DFT results

Task: estimate the r2SCAN result for Cs2Au2Cd3 (space group C2/m, no. 12).
Answer: width of hyperbolic range 0.65 eV and mean interband ε2 from 800 to 2500 nm 29

Task: estimate the r2SCAN result for Hf3Zr3GeSb2 (space group P-62m, no. 189).
Answer: field gradient Vzz (Sb) 1.15 ×10²¹ V/m², field gradient's asymmetry (Sb) 0.00, quadrupole coupling size (Sb) 15.0 MHz and highest NQR line (Sb) 4.51 MHz

Task: estimate the r2SCAN result for Na3Mn2TaS6 (space group C2/m).
Answer: distance to the next valence band of its spin 0.26 eV

Task: estimate the PET-OMat-S+D3(BJ) (machine-learned potential) result for LaOI (lanthanum oxyiodide) (space group P4/nmm, no. 129).
Answer: mean lattice thermal conductivity at 300 K 5.096 W/(m K), lattice thermal conductivity across the c axis at 300 K 6.981 W/(m K), lattice thermal conductivity along the c axis at 300 K 1.327 W/(m K) and mean lattice thermal conductivity at 300 K with a single isotope of each element 5.099 W/(m K)